Simulation summary

Formula	Space group	Method	Result
CuAlO2	P3m1	r2SCAN+D3(BJ)-ATM	unit cell volume (Z = 1) 43.46 Å³; volume per atom 10.86 Å³
Al4PAsSb2	R3m	mBEEF	unit cell volume (hexagonal axes) 608.2 Å³; number of formula units Z 3
orthorhombic ThFe2Be2	Fmmm, no. 69	DFT-r2SCAN	unit cell volume 294.8 Å³; number of formula units Z 4
rhombohedral ZrNBr	R-3m, no. 166	HSE06+D3(BJ)	unit cell volume (hexagonal axes, Z = 6) 322.6 Å³; volume per atom 17.92 Å³
cubic Ni3Pt5	Im-3m, no. 229	DFT-r2SCAN	unit cell volume (32 atoms) 442.9 Å³
rhombohedral CdZnSe2	R3m, no. 160	r2SCAN+rVV10	unit cell volume (hexagonal axes, 24 atoms) 607.4 Å³
rhombohedral Al5P2AsSb2	R3m, no. 160	DFT-r2SCAN	unit cell volume (hexagonal axes) 731.2 Å³; number of formula units Z 3; volume per atom 24.37 Å³
tetragonal NiCoAl2	P4/mmm, no. 123	DFT-PBEsol	unit cell volume (Z = 1) 45.99 Å³
cubic KSrBi	F-43m, no. 216	PET-OMat-S (machine-learned potential)	unit cell volume 551.6 Å³; number of atoms in the cell 12; volume per atom 45.97 Å³
trigonal Zr5Cd2B8	P-3m1, no. 164	DFT-r2SCAN	unit cell volume (15 atoms) 189.5 Å³
monoclinic K2Cd2SeS2	C2/m, no. 12	r2SCAN+rVV10	unit cell volume (14 atoms) 397.5 Å³; volume per atom 28.39 Å³
Ta3SI6Br	P3m1	r2SCAN+rVV10	unit cell volume 329.7 Å³; number of atoms in the cell 11; volume per atom 29.97 Å³